Crystal & Space group & Theory & Unit cell volume (8 atoms) [Å³] \\
\hline
Cs2TlInI4 & P2/m, #10 & r²SCAN & 405.5 \\